Task: estimate the r2SCAN+rVV10 result for NH4Te2·NH3 (P1).
Answer: states at Fermi level with spin-orbit coupling 0.12 per eV per atom